Computed values

crystal, space group, case, functional, remark, result
ZnAgF3, R-3c, conduction-band electrons, r2SCAN+SOC, -, Seebeck coefficient S at T = 900 K and doping concentration 1e+18 cm⁻³ -528 μV/K; Seebeck coefficient S at T = 900 K and doping concentration 1e+19 cm⁻³ -332 μV/K; Seebeck coefficient S at T = 900 K and doping concentration 1e+20 cm⁻³ -151 μV/K
zinc nitride, Ia-3, conduction-band electrons, r2SCAN+SOC, "The undoped crystal's own electrons and holes change the coefficient by 10 μV/K or more up to 10¹⁸ per cm³ at 600 K and up to 10¹⁹ at 900 K, and the second set's often at heavier doping and lower temperature too. Those values hang on the gap, and on giving electrons and holes the same relaxation time. r2SCAN usually makes a gap too narrow. HSE06 gives these bands a gap of 0.93 eV", Seebeck coefficient S at T = 900 K and doping concentration 1e+18 cm⁻³ -78 μV/K; Seebeck coefficient S at T = 900 K and doping concentration 1e+19 cm⁻³ -94 μV/K